Simulation summary

DFT-r2SCAN run on LaTa(PO4)2(SO4) (space group Cc) finished: hole effective mass at 2 degrees from the crystallographic c direction = 1.9 m0, mh at 2° to the (100) plane normal = 21 m0, m*h,b = 34 m0
r2SCAN+rVV10 run on C17H16O4 (space group P1) finished: mh* along a = 1.9 m0, valence-band hole effective mass at an angle of 7° to the reciprocal axis c* = 24 m0
r2SCAN+rVV10 run on RbNaAg2Se2 (space group P-3m1, no. 164) finished: basal-plane hole effective mass = 0.31 m0, hole mass parallel to the c-axis = 4.8 m0
DFT-r2SCAN run on K6CdO4 (space group P63mc) finished: hole mass parallel to the c-axis = 17 m0
DFT-r2SCAN run on RbUOsO6 (space group Imma, no. 74) finished: mh* along a = 0.38 m0, hole mass parallel to the c-axis = 5.4 m0, m*h,b = 9.6 m0
DFT-r2SCAN run on LaMo2SbO9 (space group C2/c, no. 15) finished: hole effective mass at 18 degrees from the crystallographic c direction = 5.1 m0, mh at 18° to the (100) plane normal = 16 m0, m*h,b = 19 m0
DFT-r2SCAN run on NaNdGa4S8 (space group Fddd, no. 70) finished: m*h,b = 0.77 m0, mh* along a = 2.0 m0, hole mass parallel to the c-axis = 2.9 m0
r2SCAN+rVV10 run on C15H12Br2O3 (space group P-1) finished: mh at 11° to the (100) plane normal = 3.9 m0, effective hole mass along a direction 9 degrees from the crystallographic b axis = 14 m0, valence-band hole effective mass at an angle of 2° to the reciprocal axis c* = 23 m0
DFT-r2SCAN run on Ga2GeO4F2 (space group Pnma, no. 62) finished: hole mass parallel to the c-axis = 1.4 m0, m*h,b = 4.5 m0, mh* along a = 5.3 m0
DFT-r2SCAN run on Cs2Ca(TeO3)2 (space group R-3m, no. 166) finished: basal-plane hole effective mass = 16 m0, hole mass parallel to the c-axis = 1.9 m0
r2SCAN+rVV10 run on C6H12N2O7P2 (space group P-1, no. 2) finished: effective mass of holes in a direction inclined at 2° to [1−10] = 5.4 m0, effective mass of holes in a direction inclined at 6° to [110] = 12 m0, valence-band hole effective mass at an angle of 6° to the reciprocal axis c* = 36 m0
r2SCAN+rVV10 run on C8H10BrNO (space group P-1, no. 2) finished: effective hole mass along a direction 6 degrees from the crystallographic b axis = 6.4 m0, mh at 11° to the (100) plane normal = 28 m0
r2SCAN+rVV10 run on C18H17ClN2O2 (space group P-1, no. 2) finished: effective hole mass along a direction 14 degrees from the crystallographic b axis = 9.2 m0, valence-band hole effective mass at an angle of 14° to the reciprocal axis c* = 49 m0
r2SCAN+U run on LiNiO2 (space group P21/c) finished: m*h,b = 1.0 m0, valence-band hole effective mass at an angle of 5° to the reciprocal axis c* = 1.3 m0, mh at 5° to [100] = 2.6 m0
r2SCAN+rVV10 run on Ba2GeSb4S10 (space group P42/mbc) finished: basal-plane hole effective mass = 1.3 m0, hole mass parallel to the c-axis = 0.81 m0
r2SCAN+U run on Ba2MnB6O12 (space group R-3) finished: basal-plane hole effective mass = 4.7 m0, hole mass parallel to the c-axis = 13 m0
DFT-r2SCAN run on Ca2BiScO6 (space group P21/c) finished: hole effective mass at 11 degrees from the crystallographic c direction = 2.3 m0, m*h,b = 4.0 m0, mh at 11° to the (100) plane normal = 6.0 m0
r2SCAN+rVV10 run on C4H12O3Si (space group P21/c, no. 14) finished: valence-band hole effective mass at an angle of 4° to the reciprocal axis c* = 7.2 m0, m*h,b = 11 m0, mh at 4° to [100] = 20 m0
DFT-r2SCAN run on Ba2Mg2CuP3 (space group P63/mmc, no. 194) finished: basal-plane hole effective mass = 0.35 m0, hole mass parallel to the c-axis = 20 m0
DFT-r2SCAN run on SrSiN2 (space group Pna21, no. 33) finished: hole mass parallel to the c-axis = 0.82 m0, mh* along a = 2.2 m0, m*h,b = 2.9 m0
DFT-r2SCAN run on NaAgCdS2 (space group P3m1, no. 156) finished: basal-plane hole effective mass = 0.45 m0, hole mass parallel to the c-axis = 41 m0
r2SCAN+rVV10 run on SrSn3Br8 (space group R-3m, no. 166) finished: basal-plane hole effective mass = 1.1 m0, hole mass parallel to the c-axis = 1.6 m0
DFT-r2SCAN run on Ra2Cu2US5 (space group C2/m, no. 12) finished: m*h,b = 0.90 m0, mh* along a = 11 m0
DFT-r2SCAN run on CaAl2SiO6 (space group C2, no. 5) finished: valence-band hole effective mass at an angle of 13° to the reciprocal axis c* = 15 m0, mh at 13° to [100] = 18 m0, m*h,b = 38 m0
DFT-r2SCAN run on Rb2Zn3PtF12 (space group R-3m, no. 166) finished: basal-plane hole effective mass = 1.1 m0
r2SCAN+U run on CrMoSiO6 (space group P42nm, no. 102) finished: basal-plane hole effective mass = 1.9 m0
DFT-r2SCAN run on Rb3CdPu2O9 (space group Cm) finished: m*h,b = 6.5 m0
r2SCAN+rVV10 run on palladium(II) nitrate (Pd(NO3)2) (space group P21/c, no. 14) finished: hole effective mass at 2 degrees from the crystallographic c direction = 2.3 m0, m*h,b = 4.2 m0, mh at 2° to the (100) plane normal = 39 m0
r2SCAN+rVV10 run on K3TlCe2Se6 (space group C2/m, no. 12) finished: mh at 10° to [100] = 2.8 m0, m*h,b = 3.4 m0, valence-band hole effective mass at an angle of 10° to the reciprocal axis c* = 14 m0
r2SCAN+rVV10 run on Zr3TiSe8 (space group R-3m, no. 166) finished: basal-plane hole effective mass = 0.21 m0, hole mass parallel to the c-axis = 2.9 m0
r2SCAN+rVV10 run on Cs3RbAu2Bi2 (space group Pm) finished: mh at 15° to [100] = 1.1 m0, m*h,b = 2.5 m0, valence-band hole effective mass at an angle of 15° to the reciprocal axis c* = 2.6 m0
r2SCAN+U run on iron(II) aluminate (FeAl2O4) (space group Imma, no. 74) finished: hole mass parallel to the c-axis = 8.0 m0, m*h,b = 21 m0